DFT-r2SCAN gives Au2PtLa5 (space group Pbam) a Bader partial charge averaged over La sites of 1.20 e, a Bader partial charge averaged over Pt sites of -2.16 e and a Bader partial charge averaged over Au sites of -1.91 e.